Simulation summary

Crystal	Space group	System	Functional	Result
Ag₂Ba₂Ga₃	C2/m	-	DFT (r2SCAN)	absorptive part of the interband relative permittivity at 0.5 eV 43; absorptive part of the interband relative permittivity at 0.75 eV 41; absorptive part of the interband relative permittivity at 1 eV 35; absorptive part of the interband relative permittivity at 1.25 eV 26; absorptive part of the interband relative permittivity at 1.5 eV 22; absorptive part of the interband relative permittivity at 2 eV 17
Co₁₂Hf₂Si₇	P6̄	-	DFT (r2SCAN)	Hf 5d projected DOS at the Fermi level (states/eV per Hf atom) 0.62; Co 3d projected DOS at the Fermi level (states/eV per Co atom) 0.67; Si 3p projected DOS at the Fermi level (states/eV per Si atom) 0.18
Hf₃Pt₁₂Sc	P4/mmm	V_{Pt}× (site 2 of 5), 32 atoms per supercell	DFT (r2SCAN)	mean outward relaxation of the nearest neighbours around the defect -0.028 angstrom; greatest distance moved by any host atom 0.051 angstrom
CCoEr	P4₂/mmc	-	DFT (r2SCAN)	maximum atomic-sphere spin moment excluding 4f moments 1.31 μ_B; E(best non-AM order) − E(best AM order) -136 meV per magnetic atom